{"compound": "scheelite-type KTcO4", "space_group": "I41/a", "system": "(001) surface", "method": "r2SCAN+rVV10", "remark": "about 1.1 eV less on a face of like energy", "surface electron affinity (semilocal DFT) [eV]": 4.28, "surface ionization energy (IE) calculated with a semilocal XC functional [eV]": 7.93}
{"compound": "struvite-type RbMgAsO₄·6H₂O (110) surface", "method": "r2SCAN+rVV10", "surface electron affinity (semilocal DFT) [eV]": 1.90, "surface ionization energy (IE) calculated with a semilocal XC functional [eV]": 6.93}